DFT results

According to r2SCAN, MoN2Ti in P-6m2 has a DOS within ~0.2 eV of E_F of 0.272 states/eV per atom, a mean magnitude of the group velocity on the Fermi surface of 2.213 10⁵ m/s, a modulus of rigidity (Hill average) of 226.2 GPa, a Young's modulus E in the Hill approximation of 550.6 GPa, a second-order elastic constant C11 of 614.5 GPa and a second-order elastic constant C12 of 198.6 GPa.

At the PBEsol level, CNbW in Pmn2_1 shows a DOS within ~0.2 eV of E_F of 0.439 states/eV per atom, a modulus of rigidity (Hill average) of 161.5 GPa, a Young's modulus E in the Hill approximation of 411.1 GPa, a polarization-averaged intraband plasma energy of 5.184 eV, a (ρλ)_avg over directions of 10.54 10⁻¹⁶ Ω m² and a VRH Poisson's ratio of 0.273.